Simulation summary

1. CuIn₅S₈ [C2], for T = 300 K: r²SCAN frequency at which the normalised accumulated lattice thermal conductivity reaches 50% 33 1/cm, frequency at which the normalised accumulated lattice thermal conductivity reaches 90% 62 1/cm
2. BaLa2PdO5 [P4/mbm], at 600 K: r²SCAN frequency at which the normalised accumulated lattice thermal conductivity reaches 50% 68 1/cm, frequency at which the normalised accumulated lattice thermal conductivity reaches 90% 358 1/cm